Calculated properties

[r2SCAN] wurtzite gallium nitride (P63mc): heat capacity per unit mass at 300 K = 0.421 J/g·K
[r2SCAN] SrAg2ZnIn (Imm2): single-crystal elastic constant C11 = 70.5 GPa, single-crystal elastic constant C12 = 42.0 GPa, single-crystal elastic constant C13 = 52.5 GPa, single-crystal elastic constant C22 = 67.9 GPa, single-crystal elastic constant C23 = 54.1 GPa, single-crystal elastic constant C33 = 75.2 GPa
[r2SCAN+U] FeAuO2 (P41212): bulk elastic modulus = 90 GPa
[r2SCAN+rVV10 shifted to the HSE06 gap] Cs2NpBr5Cl (I4mm): lowest photon energy with direct absorption coefficient α_dir ≥ 1 μm⁻¹ = 3.44 eV, theoretical offset of the absorption onset above the band gap = 0.16 eV, lowest photon energy with direct absorption coefficient α_dir ≥ 10 μm⁻¹ = 4.44 eV, direct optical absorption coefficient α at λ = 589 nm = 0.00 per μm, ideal solar cell efficiency for a 0.5 μm thick absorber with direct absorption only = 0.5 %